Computed values

| compound | symmetry | system | experiment | theory | result |
|---|---|---|---|---|---|
| Al2 Ba3 La2 O11 | I4mm | - | - | r²SCAN | mass per unit volume 6.00 g/cm3; energy relative to competing phases 135 meV per atom; cohesive energy E_c 5.80 eV per atom |
| cotunnite (PbCl2) | Pnma | - | density = 5.8 g/cm³ (cotunnite, 298 K), cohesive energy = 797.8 kJ/mol (298.15 K, atomisation enthalpy at 298 K) | r2SCAN+rVV10 | mass per unit volume 5.97 g/cm3; energy relative to competing phases -754 meV per atom; cohesive energy E_c 3.37 eV per atom |
| half-Heusler HfRhSb | - | - | - | rev-vdW-DF2 | mass per unit volume 10.89 g/cm3; energy relative to competing phases -239 meV per atom |
| Hf3 K4 S10 Sn2 | P-1 | - | - | r2SCAN+rVV10 | mass per unit volume 4.33 g/cm3; energy relative to competing phases 7 meV per atom; cohesive energy E_c 4.73 eV per atom |
| B3 Os1 Re6 | P63mc | - | - | r²SCAN | mass per unit volume 18.75 g/cm3; energy relative to competing phases 46 meV per atom; cohesive energy E_c 7.40 eV per atom; D(E_F) 0.39 per eV per atom |
| tolbachite (CuCl2) | - | - | density = 3.386 g/cm³ (anhydrous), cohesive energy = 2.85 eV per atom (heats of formation) | r²SCAN | mass per unit volume 3.25 g/cm3; cohesive energy E_c 2.92 eV per atom |
| Cr1 In1 S3 | R3c | - | - | r²SCAN | mass per unit volume 4.49 g/cm3; cohesive energy E_c 3.80 eV per atom |
| B1 O3 Tl1 | R-3c | - | - | r²SCAN | mass per unit volume 7.58 g/cm3; energy relative to competing phases -39 meV per atom; cohesive energy E_c 5.06 eV per atom |
| Ag2 Br6 Pd1 | P-31c | - | - | r²SCAN | mass per unit volume 5.55 g/cm3; cohesive energy E_c 2.35 eV per atom |
| B1 C1 Mo1 Nb1 | Cmcm | - | - | GGA-PBE | mass per unit volume 8.07 g/cm3; energy relative to competing phases -42 meV per atom; cohesive energy E_c 7.44 eV per atom; D(E_F) 0.31 per eV per atom |
| Pt1 Rb2 | Fm-3m | - | - | r2SCAN+rVV10 | mass per unit volume 5.19 g/cm3; cohesive energy E_c 2.55 eV per atom |
| Cu5 Ge5 Lu2 Sc3 | R3m | - | - | r²SCAN | mass per unit volume 7.56 g/cm3; energy relative to competing phases 25 meV per atom; cohesive energy E_c 4.66 eV per atom; D(E_F) 0.13 per eV per atom |
| Sr2SiO4 | P21/m | no spin | Sr2SiO4 (orthorhombic, Pnma): density = 4.506 g/cm³ | r²SCAN | mass per unit volume 4.28 g/cm3; cohesive energy E_c 6.03 eV per atom |
| Ti | P6/mmm | - | Ti (P63/mmc): cohesive energy = 470 kJ/mol (heat of atomisation); Ti (hexagonal, P63/mmc): density = 4.507 g/cm³ (298 K) | r²SCAN | mass per unit volume 4.67 g/cm3; energy relative to competing phases 0 meV per atom; cohesive energy E_c 4.68 eV per atom; D(E_F) 0.74 per eV per atom |
| Ge2 Ni4 Te2 Zr3 | I-42m | - | - | r²SCAN | mass per unit volume 7.24 g/cm3; cohesive energy E_c 5.04 eV per atom |
| Fe3 N4 Zr1 | Pm-3m | - | - | r²SCAN | mass per unit volume 6.35 g/cm3; energy relative to competing phases 158 meV per atom; cohesive energy E_c 5.32 eV per atom; D(E_F) 0.52 per eV per atom |